Simulation summary

formula & space group & system & theory & remark & peak thermoelectric power factor per relaxation time at 300 K [×10¹⁰ W/(m K² s)] & peak thermoelectric power factor per relaxation time at 600 K [×10¹⁰ W/(m K² s)] & peak thermoelectric power factor per relaxation time at 900 K [×10¹⁰ W/(m K² s)] \\
\hline
As1 Au1 Na2 & Cmcm, no. 63 & hole transport & r2SCAN + SOC & The undoped crystal's own electrons and holes change the coefficient by 10 μV/K or more up to 10¹⁹ per cm³ at 600 K and up to 10¹⁹ at 900 K, and the second set's often at heavier doping and lower temperature too. Those values, of which some even have their sign reversed, hang on the gap, and on giving electrons and holes the same relaxation time. r2SCAN usually makes a gap too narrow. HSE06 gives these bands a gap of 0.69 eV & 23 & 40 & 54 \\
Ba1 Mg1 O5 Y2 & Immm, no. 71 & electrons in the conduction band & r2SCAN + SOC & - & 3.8 & 10 & 19 \\
Ga1 O8 Sr4 Ta1 & Cmmm, no. 65 & electrons in the conduction band & HSE06 + SOC & - & 6.6 & 19 & 29 \\
BiSiF7 & P21 & electrons & r2SCAN + SOC & The electrons are so heavy that they may hop rather than move in bands, which the calculation assumes & 7.3 & 11 & 12 \\
CaB₁₂H₁₂ (calcium dodecahydro-closo-dodecaborate) & C2/c, no. 15 & electrons in the conduction band & HSE06 + SOC & - & 3.3 & 8.1 & 13 \\
Cd1 Cu2 S2 Se2 Si1 & C2, no. 5 & electrons in the conduction band & HSE06 + SOC & - & 1.7 & 4.6 & 11 \\
Br1 H2 O6 Rb1 Se2 Zn1 & P2/c, no. 13 & hole transport & HSE06 + SOC & - & 10 & 12 & 12 \\
Ag1 O5 Ti1 V1 & C2/c, no. 15 & electrons in the conduction band & r2SCAN + SOC & - & 7.9 & 20 & 28 \\
Cd5 O1 S4 & I4̄m2, no. 119 & electrons in the conduction band & r2SCAN + SOC & - & 1.5 & 4.0 & 7.1 \\
In2GaAlTe4 & C2 & electrons & HSE06 + SOC & - & 40 & 80 & 100 \\
Ba2 Ca1 O6 Te1 & Fm3̄m, no. 225 & electrons in the conduction band & HSE06 + SOC & - & 2.7 & 7.3 & 13 \\
In2TiO5 & Pnma & electrons & HSE06 + SOC & - & 2.3 & 6.6 & 12 \\